DFT results

With HSE06+BSE, we obtain for BiInO3 in Pna21 (+2.25% biaxial strain in the (100) plane) a binding energy of the first direct exciton of 0.463 eV, an energy of the lowest optically active exciton of 3.821 eV, an energy at which optical absorption first reaches 10 per micrometre of 3.716 eV, a spectral reflectance at 589 nm of 19.95 % and a n(589 nm) of 2.615.

With DFT (r2SCAN), we obtain for monoclinic SnPt9Sb2 in P2/m a principal EFG component V_zz at the Sn site of -1.17 ×10²¹ V/m², an asymmetry parameter η of the Sn EFG tensor of 0.42, a principal EFG component V_zz at the Sb site of 4.38 ×10²¹ V/m², an asymmetry parameter η of the Sb EFG tensor of 0.83, an abs(C_Q) for Sb of 57.5 MHz and a highest NQR transition frequency for Sb of 15.6 MHz.

With r²SCAN+rVV10, we obtain for orthorhombic AgLaBaSeS2 in Cmcm an atomic volume of 27.2 Å^3/atom.

With r²SCANh, we obtain for Rb2NaAlH6 in Fm-3m a theoretical band gap of 3.48 eV.

Calculations on Pd2Cd in C2/m with BEEF-vdW yield a DOS within ~0.2 eV of E_F of 0.388 states/eV per atom.

With DFT (r2SCAN), we obtain for orthorhombic NiLaGeSi in Cmcm an atomic volume of 18.6 Å^3/atom.

With DFT (r2SCAN), we obtain for BaHfAg4 in Pmma a total magnetic moment per atom of 0.00 Bohr magnetons per atom.

Calculations on RbKUCl6 in P-31c with r²SCAN+U yield a formation enthalpy of -2.21 eV/atom.

Calculations on rhombohedral AgCuPtPd in R3m with DFT (r2SCAN) yield a density of states at the Fermi energy including spin-orbit interaction of 0.42 per eV per atom.

Calculations on quadruple perovskite Cr4Mn3LaO12 with r²SCAN+U shifted to the HSE06 gap yield a static refractive index n(0) of 2.30, a high-frequency dielectric constant of 5.27, a n(589 nm) of 2.39, an Abbe's number of 17, a direct-transition absorption onset at α = 1 × 10⁴ cm⁻¹ of 3.31 eV and a theoretical absorption onset energy minus bandgap of 0.00 eV.

Calculations on a randomly substituted solid solution of In2Se2.889O0.111 in P61 with hybrid DFT (HSE06) yield a theoretical band gap of 1.88 eV.

Calculations on orthorhombic ZnZrHfN in Cmcm with DFT (r2SCAN) yield a C44 of 78.9 GPa, a C55 of 103 GPa and a C66 of 85.5 GPa.

Calculations on tetragonal Sn4Ir5Hf in P4/mmm with DFT-PBEsol yield a formation enthalpy of -0.17 eV/atom.

Calculations on orthorhombic NiAu2Li2 in Pmmn ((2+2) SL) with DFT-PBEsol (remark: doubtful) yield a total magnetic moment per atom of 0.05 Bohr magnetons per atom.

With MS-PBEl, we obtain for orthorhombic AlTa2Zr3 in Cmmm a DOS within ~0.4 eV of E_F of 1.136 states/eV per atom.

Calculations on monoclinic ReCsCl2F6 in P21/c with DFT (r2SCAN) yield a principal EFG component V_zz at the Cs site of -6.71 ×10²¹ V/m², an asymmetry parameter η of the Cs EFG tensor of 0.63, an abs(C_Q) for Cs of 0.556 MHz, a highest NQR transition frequency for Cs of 0.114 MHz, a principal EFG component V_zz at the Re site of -30.5 ×10²¹ V/m² and an asymmetry parameter η of the Re EFG tensor of 0.29.

Calculations on a neutral vacancy on the Si sublattice in tetragonal Al3Zn4La2Si in P-4m2 (40-atom supercell, elemental reference states) with SG4 (remark: doubtful: it includes the strain energy of another functional's geometry) yield an E_form of 1.48 eV.

Calculations on Rb3YI6 in R-3 with PET-OMat-S (machine-learned potential) yield a formation enthalpy of -1.61 eV/atom.

Calculations on monoclinic AlRb3Se3 in C2/m with r²SCAN+rVV10 shifted to the HSE06 gap yield a direct-transition absorption onset at α = 1 × 10⁴ cm⁻¹ of 3.68 eV, a theoretical absorption onset energy minus bandgap of 0.42 eV, a direct-transition absorption onset at α = 10 × 10⁴ cm⁻¹ of 4.25 eV, an absorption coefficient at 589 nm from direct transitions of 0.00 per μm and an ideal solar conversion efficiency of a 0.5 micron thick PV cell without phonon-assisted absorption of 0.6 %.

Calculations on orthorhombic GaInFeMn in Pmmm ((010) biaxial strain, ε_∥ = -3%, ε_⊥ = 0) with DFT-PBEsol yield a DOS within ~0.2 eV of E_F of 0.685 states/eV per atom, an average v_F of 3.672 10⁵ m/s, an electron spin polarization in an energy window around E_F of -52.30 %, a largest on-site spin moment of 2.646 μ_B, a strain energy per atom of 28.17 meV atom⁻¹ and a mean biaxial stress (tension positive) of -11.53 GPa.

With hybrid DFT (HSE06), we obtain for trigonal BaMnS2O8 in P321 a largest magnitude of the magnetisation integrated over one Mn-centred atomic sphere of 4.31 μ_B.

With r²SCAN+rVV10, we obtain for P4O6 in P21/m a theoretical min. direct gap of 3.94 eV.

Calculations on orthorhombic PdSr2Ba in Cmcm with r²SCAN+rVV10 yield an occupation n_5p per Ba atom of 6.0, a DOS-weighted average of E − E_F over occupied Ba 5p states of -14.28 eV, an occupation n_4d per Pd atom of 9.7 and a DOS-weighted average of E − E_F over occupied Pd 4d states of -2.83 eV.

With hybrid DFT (HSE06), we obtain for rhombohedral GaBi2AsTe6 in R-3 a theoretical band gap of 0.79 eV.

With DFT (r2SCAN), we obtain for tetragonal ZnNi3Mn2 in P4/mmm a C11 of 208 GPa, a C12 of 147 GPa, a C13 of 124 GPa, a C33 of 215 GPa, a C44 of 122 GPa and a C66 of 130 GPa.

Calculations on orthorhombic K3SbO4 in Imm2 with SCAN0 yield a theoretical band gap of 4.90 eV.

Calculations on orthorhombic Co6Sc3P5 in Pmmn with DFT (r2SCAN) yield a worst-axis resistivity scaling figure of merit ρ_0 × λ of 38.5 ×10⁻¹⁶ Ω m² and a spin polarization P of the electric current of -5 %.

With hybrid DFT (HSE06), we obtain for a neutral Ge-on-Mg antisite in MgLaRu2Ge2 in P4mm (24-atom cell) a DOS within ~0.4 eV of E_F of 0.328 states/eV per atom.

Calculations on monoclinic AlP3O9 in Cc with DFT (r2SCAN) yield a C11 of 162 GPa, a C12 of 44.0 GPa, a C13 of 19.1 GPa, a C22 of 174 GPa, a C23 of 48.0 GPa and a C33 of 137 GPa.

With DFT (r2SCAN), we obtain for monoclinic TaRhCa2O6 in P21/c a principal EFG component V_zz at the Ca site of -2.15 ×10²¹ V/m², an asymmetry parameter η of the Ca EFG tensor of 0.19, an abs(C_Q) for Ca of 2.13 MHz, a highest NQR transition frequency for Ca of 0.454 MHz, a principal EFG component V_zz at the Rh site of 1.44 ×10²¹ V/m² and an asymmetry parameter η of the Rh EFG tensor of 0.75.

With hybrid DFT (HSE06), we obtain for monoclinic ordered Zn0.5Cd0.5Se in Cm (P = 1 GPa) an atomic volume of 25.5 Å^3/atom.

With r²SCAN+rVV10, we obtain for Sn0.13Ge0.48Te0.23Se0.16 glass (remark: a learned potential made the glass) a density ρ of 5.44 g/cm^3.